Simulation summary

Crystal, Symmetry, Case, Method, Result
Y2Se3, C2/m, -, r2SCAN with spin–orbit coupling, ni(900 K) 9.7e+15 cm^-3
Ga4O8Si, C2/m, electron carriers, HSE06 with spin–orbit coupling, "S (900 K, doping 1e+18 cm⁻³) -493 uV/K; S (900 K, doping 1e+19 cm⁻³) -298 uV/K; S (900 K, doping 1e+20 cm⁻³) -124 uV/K"
Ba3Sr2Ca4, C2/m, -, DFT-r2SCAN, logarithmic derivative of the magnetic moment with respect to volume -0.35; bulk modulus of elasticity 12.1 GPa
K2MnO4, Pnma, -, r2SCAN+U, bulk modulus 31 GPa